[PET-OMat-S+D3(BJ) (machine-learned potential)] hexagonal barium chloride: unit cell volume (9 atoms) = 263.4 Å³
[CHGNet 0.3.0 (machine-learned potential)] TiVO4 (titanium vanadium oxide) (Cmmm): unit-cell volume (12 atoms) = 126.1 Å³
[r²SCAN+D3(BJ)-ATM] intermetallic Sr2AgSn (C2): volume of the conventional unit cell = 260.9 Å³, number of atoms in the cell = 8
[CHGNet 0.3.0 (machine-learned potential)] Al2InGaO6 (P-3m1): cell volume = 105.7 Å³, number of formula units Z = 1
[GGA-PBEsol] molybdenum phosphide (MoP) (P6_3/mmc): unit cell volume = 113.2 Å³, number of atoms in the cell = 8, volume per atom = 14.15 Å³
[GGA-PBEsol] intermetallic LaZrPd6 (P4/mmm): unit cell volume = 133.8 Å³, number of atoms in the cell = 8, volume per atom = 16.72 Å³
[PET-MAD-S 1.6 (machine-learned potential)] Ta2NbWS8 (tantalum niobium tungsten sulfide) (P-1): volume of the unit cell (Z = 1) = 227.6 Å³, volume per atom = 18.97 Å³
[r²SCAN] Y4Pt2GeAs (Pm): unit cell volume = 182.1 Å³, number of atoms in the cell = 8
[r²SCAN+rVV10] Rb2PtI4 (rubidium platinum iodide) (P4/mmm): unit cell volume = 307.1 Å³, number of atoms in the cell = 7
[GGA-PBEsol] FrLiHgSe2 (I-4m2): cell volume (Z = 2) = 282.0 Å³
[GGA-PBEsol] intermetallic FeCo4Pd4Pt (Pmm2): cell volume = 128.3 Å³, number of atoms in the cell = 10
[PBE+D3(BJ)] TiSn2S6 (titanium tin sulfide) (P-3m1): volume of the unit cell (Z = 1) = 190.4 Å³
[rVV10] WTa3Se5Te3 (P3m1): unit cell volume (Z = 1) = 293.0 Å³
[r²SCANh] CsInSiO4 (R-3): conventional cell volume (hexagonal axes) = 825.3 Å³, number of formula units Z = 6
[GGA-PBE] CuAu-ordered Ga0.5Al0.5As: unit cell volume = 94.42 Å³, number of atoms in the cell = 4
[GGA-PBEsol] KHBr2 (I4/mcm): unit cell volume = 434.2 Å³, number of formula units Z = 4
[MACE-MPA-0 (machine-learned potential)] intermetallic PtNi5 (P4/mmm): cell volume = 71.20 Å³, number of atoms in the cell = 6, volume per atom = 11.87 Å³
[r²SCAN] Be2GeON2 (C2): volume of the unit cell (Z = 24) = 1215 Å³
[rVV10] vanadium diselenide (VSe2) (Cmce): unit-cell volume = 504.6 Å³, number of formula units Z = 8
[r²SCAN] CsSnP (cesium tin phosphide) (P4/nmm): cell volume V (6 atoms) = 250.2 Å³, volume per atom = 41.71 Å³
[r²SCAN] SrZnOTe (P63mc): volume of the unit cell = 188.4 Å³, number of atoms in the cell = 8
[HSE06] Ga2B5As2Sb5 (R3m): unit cell volume (hexagonal axes, 42 atoms) = 813.6 Å³, volume per atom = 19.37 Å³
[r²SCAN+rVV10] Na4TiTeSe3 (P2_1): unit cell volume (Z = 2) = 464.9 Å³, volume per atom = 25.83 Å³
[GFN1-xTB (tight binding)] rocksalt lead(II) selenide: unit cell volume = 208.0 Å³, number of formula units Z = 4
[GGA-PBE] rutile (titania): unit cell volume (Z = 2) = 64.23 Å³
[GGA-PBEsol] Ca2CdO3 (calcium cadmium oxide) (P-3m1): unit-cell volume (6 atoms) = 79.86 Å³
[PET-MAD-S 1.6 (machine-learned potential)] ordered Sn0.125Ge0.875 (Amm2): volume of the unit cell (16 atoms) = 393.1 Å³, volume per atom = 24.57 Å³
[HSE12+SOC] Sc5PdGe4 (scandium palladium germanide) (P4/mmm): volume of the conventional unit cell = 186.1 Å³, number of atoms in the cell = 10, volume per atom = 18.61 Å³
[r²SCAN] RbLiCrO4 (rubidium lithium chromium oxide) (P31c): unit cell volume = 228.9 Å³, number of atoms in the cell = 14
[r²SCAN] LiSrAsO4 (Pna21): cell volume = 393.1 Å³, number of formula units Z = 4
[r²SCAN+D3(BJ)] TaPtS4 (P2/m): volume of the conventional unit cell (Z = 1) = 119.2 Å³
[WC] ordered AlP0.5As0.5 (R3m): cell volume V (hexagonal axes) = 263.8 Å³, number of atoms in the cell = 12, volume per atom = 21.98 Å³